Calculated properties

ordered In0.75Al0.25N in Cm, point defect H_i / r2SCAN with HSE06 band edges / transition level above valence band (+1/0): 1.40 eV / transition level below conduction band (+1/0): 0.01 eV
Zn2MgO3 in Imm2, point defect N_O, 4d position, fractional coordinates 0, 0.17, 0.75 / HSE06 / transition level above valence band (+1/0): 0.38 eV / transition level below conduction band (+1/0): 2.82 eV / transition level above valence band (0/-1): 2.03 eV / transition level below conduction band (0/-1): 1.18 eV
Zr3O3N2 in Cm, point defect Al_Zr, site 2a: 0.72 0 0.87 / HSE06 (remark: further charges may be stable) / transition level above valence band (0/-1): 0.41 eV / transition level below conduction band (0/-1): 3.47 eV
ordered ZnTe0.125Se0.875 in F-43m, point defect V_Te / r2SCAN with HSE06 band edges (remark: further charges may be stable) / transition level above valence band (+2/0): 1.13 eV / transition level below conduction band (+2/0): 0.99 eV
lonsdaleite germanium, point defect Li_i / HSE06 / transition level above valence band (+1/0): 0.39 eV / transition level below conduction band (+1/0): 0.00 eV [lab value: Ge (Fd-3m): defect level below the conduction band = 0.0093 eV (for Li, donor, interstitial, dilute limit)]
Sr2GaSiP in P21/m, Cr on Ga's site / HSE06 / transition level above valence band (0/-1): 0.32 eV / transition level below conduction band (0/-1): 0.12 eV
VCa2O4Cl in Pbcm, point defect Si_V / DD-RSH-CAM (remark: further charges may be stable) / transition level above valence band (0/-1): 1.69 eV / transition level below conduction band (0/-1): 5.11 eV
ordered Cd0.2Zn0.8Te0.8Se0.2 in Imm2, point defect N_Se / HSE06 / transition level above valence band (0/-1): 0.04 eV / transition level below conduction band (0/-1): 1.98 eV
ZnBeGe2As4 in I-42m, point defect Al_Ge / r2SCAN with HSE06 band edges / transition level above valence band (0/-1): 0.02 eV / transition level below conduction band (0/-1): 0.44 eV
GaMg2AgS4 in I-42m, point defect N_S / DD-RSH-CAM / transition level above valence band (0/-1): 1.52 eV / transition level below conduction band (0/-1): 2.59 eV
Be3ZnSe4 in P-43m, point defect Se_i / HSE06 / transition level above valence band (+2/0): 0.50 eV / transition level below conduction band (+2/0): 3.06 eV / transition level above valence band (0/-2): 3.12 eV / transition level below conduction band (0/-2): 0.44 eV
TmAcWO6 in P312, Tm on Ac's site / r2SCAN with HSE06 band edges (remark: 4f levels left out) / transition level above valence band (+1/0): 1.10 eV / transition level below conduction band (+1/0): 3.58 eV
AgGeSbO5 in C2/c, point defect Sb_Ge / DD-RSH-CAM / transition level above valence band (+1/-1): 3.40 eV / transition level below conduction band (+1/-1): 0.34 eV
RhInSr3O6 in R-3c, point defect Mg_In / r2SCAN with HSE06 band edges (remark: further charges may be stable) / transition level above valence band (0/-1): 0.96 eV / transition level below conduction band (0/-1): 2.36 eV
O-Sc glass (40 at.% Sc, balance O), point defect Cl_O, site-averaged / r²SCAN (remark: the same calculation in HSE06 failed its lab check; a learned potential made the glass) / transition level above valence band (+1/0): 3.88 eV / transition level above valence band (0/-1): 4.13 eV / transition level above valence band (+1/-1): 4.00 eV
BaTi2F10 in C2/c, La on Ba's site / HSE06 (remark: further charges may be stable) / transition level above valence band (+1/0): 5.17 eV / transition level below conduction band (+1/0): 1.03 eV
C40 tungsten silicide, point defect B_Si / r2SCAN with HSE06 band edges / transition level above valence band (0/-1): 0.00 eV / transition level below conduction band (0/-1): 0.44 eV
indium titanate in Pnma, point defect Sn_In, Wyckoff position 4c at (0.17, 0.25, 0.74) / r2SCAN with HSE06 band edges / transition level above valence band (+1/0): 3.68 eV / transition level below conduction band (+1/0): 0.01 eV
CuYSe2 in P2/m, point defect F_Se, Wyckoff position 2n (0.26, 0.5, 0.17) / r2SCAN with HSE06 band edges / transition level above valence band (+1/0): 1.58 eV / transition level below conduction band (+1/0): 0.02 eV
Ca4As3 in Pbam, point defect H_i / r2SCAN+rVV10 with HSE06 band edges / transition level above valence band (+1/-1): 0.74 eV / transition level below conduction band (+1/-1): 0.38 eV
CuDy₃GeSe₇ in P6₃, No. 173, Ge on the Dy site / r2SCAN with HSE06 band edges (remark: further charges may be stable; 4f levels left out) / transition level above valence band (0/-1): 0.38 eV / transition level below conduction band (0/-1): 1.66 eV
monoclinic gallium sesquioxide, (C_O + N_O) complex / HSE06 / transition level above valence band (+3/+1): 2.41 eV / transition level below conduction band (+3/+1): 1.77 eV / transition level above valence band (+1/-1): 2.70 eV / transition level below conduction band (+1/-1): 1.48 eV
TiHf2S6 in C2/m, vanadium incorporated on the hafnium sublattice / r2SCAN+rVV10 with HSE06 band edges / transition level above valence band (+1/0): 0.39 eV / transition level below conduction band (+1/0): 0.92 eV / transition level above valence band (0/-1): 0.56 eV / transition level below conduction band (0/-1): 0.75 eV
ordered ZnTe0.25Se0.75 in P-43m, point defect F_Se / r2SCAN+rVV10 with HSE06 band edges / transition level above valence band (+1/-1): 1.46 eV / transition level below conduction band (+1/-1): 0.67 eV
O-Y glass (40 at.% Y, balance O), point defect La_Y, site-averaged / HSE06 (remark: this method failed its lab check; a learned potential made the glass; the carrier often lies away from the defect) / transition level above valence band (+1/0): 0.82 eV / transition level below conduction band (+1/0): 4.38 eV / transition level above valence band (0/-1): 4.74 eV / transition level below conduction band (0/-1): 0.46 eV
InGaZnO4 in P2/m, Li on Zn's site next to a vacancy of In, an ordered alloy / HSE06 (remark: Li_Zn–v_In(-4) may not be converged; Li_Zn–v_In can rearrange into a lower defect) / transition level above valence band (-3/-4): 2.32 eV / transition level below conduction band (-3/-4): 0.66 eV
hafnium(IV) sulfide in Fd-3m, point defect F_S / HSE06 / transition level above valence band (+1/0): 1.43 eV / transition level below conduction band (+1/0): 0.00 eV
Hf2CN4 in P-3m1, point defect V_Hf / HSE06 / transition level above valence band (+4/+2): 0.95 eV / transition level below conduction band (+4/+2): 2.59 eV
BaP4Te2 in Pnma, S on P's site, site 4c at 0.1 0.25 0.67 / HSE06 / transition level above valence band (+1/-1): 1.02 eV / transition level below conduction band (+1/-1): 0.69 eV
Cd4TeSeS2 in I-42m, Te vacancy / HSE06 (remark: further charges may be stable) / transition level above valence band (+2/0): 1.12 eV / transition level below conduction band (+2/0): 0.48 eV
Cu2AgPS4 in I-42m, point defect Cu_i / HSE06 / transition level above valence band (+1/-1): 1.98 eV / transition level below conduction band (+1/-1): 0.56 eV
m-zirconium(IV) oxide, point defect Si_Zr / HSE06 / transition level above valence band (+1/0): 0.76 eV / transition level below conduction band (+1/0): 4.45 eV / transition level above valence band (0/-1): 4.74 eV / transition level below conduction band (0/-1): 0.47 eV